Computed values

Formula	Space group	Theory	Occupied V 3d band center relative to the Fermi level [eV]	per-atom electron population of the occupied Se(4p) states	Occupied Se 4p band center relative to the Fermi level [eV]
TlMnVSe$_{3}$	#63	r2SCAN meta-GGA	-1.72	4.7	-2.95